DFT results

Cs4PtAs2 in R-3m / r2SCAN+rVV10 / calculated bandgap 0.5 eV
CaAgSF in P4/nmm / r2SCAN / effective mass of electrons in the (001) plane 0.37 m₀ / electron effective mass me* along the c direction 0.54 m₀
Ir2HgGa intermetallic in Pm-3m, #221 / r2SCAN / V/N 16 Å³ per atom
Sr2Ni(BO3)2 in C2/m, #12, temp. 600 K / r2SCAN+U / lattice thermal conductivity along the a axis 2.2 W/(m K) / lattice thermal conductivity along the b axis 2.3 W/(m K) / lattice thermal conductivity along the c axis 1.9 W/(m K)
Na5Ce3Te8 (sodium cerium telluride) in R-3m, #166 / r2SCAN+rVV10 / ΔHf -1.3 eV per atom
Sc3GeTe2 in Fddd / r2SCAN / average net Bader charge per Sc atom 1.58 e / average net Bader charge per Ge atom -2.03 e / average net Bader charge per Te atom -1.36 e
KPb2NpBr8 (potassium lead neptunium bromide) in P2/m, #10 / r2SCAN+U / 3p orbital population per K atom (occupied states) 6.0 / potassium 3p band centre (filled states only, valence band top at zero) -12.86 eV / 6s orbital population per Pb atom (occupied states) 2.0 / lead 6s band centre (filled states only, valence band top at zero) -7.23 eV / 6p orbital population per Pb atom (occupied states) 1.3 / 6d orbital population per Np atom (occupied states) 1.7
Mn5Fe2Pt3 intermetallic in P4/mmm, #123 / OFR2 / DOS within ~0.2 eV of EF 0.623 states/eV per atom / spin polarisation of the electronic states near the Fermi level 50.27 % / max. atomic spin moment ms 3.763 μ_B
V4Ge2C in Pbam, #55 / r2SCAN / second-order elastic constant C44 92.1 GPa / second-order elastic constant C55 134 GPa / second-order elastic constant C66 142 GPa
nickel metaphosphate in C2/c, #15 / r2SCAN+U / F_vib including zero-point energy at 50 K 99 meV atom⁻¹ / F_vib including zero-point energy at 100 K 98 meV atom⁻¹ / F_vib including zero-point energy at 200 K 92 meV atom⁻¹ / F_vib including zero-point energy at 298 K 80 meV atom⁻¹ / F_vib including zero-point energy at 600 K 13 meV atom⁻¹ / F_vib including zero-point energy at 1000 K -126 meV atom⁻¹
SiCl3 in R-3, #148, at a pressure of 2 GPa / RS-DDH / calculated bandgap 7.7 eV
alpha-manganese molybdate / r2SCAN / theoretical density 4.21 g/cm3 / energy above the convex hull of competing phases 23 meV atom⁻¹ / cohesive energy (E_coh) 5.51 eV per atom [measured: density 4.05 g/cm³ (monoclinic, 298 K)]
MoAs2S in C2/m, #12 / r2SCAN / V/N 20 Å³ per atom
PdSiSeS2 in C2/m, #12 / r2SCAN+rVV10 / energy above the convex hull 36 meV atom⁻¹ / cohesive energy (E_coh) 4.19 eV per atom / theoretical density 4.24 g/cm3
Cu2HgSiTe4(001) covered by hexagonal NbN(10-10) / r2SCAN+rVV10 / minimum interfacial distance 1.96 Å / interfacial dipole 0.975 eV
HfTi2PtAu2Al3 in Amm2, #38 / PBEsol / bulk modulus B0 154 GPa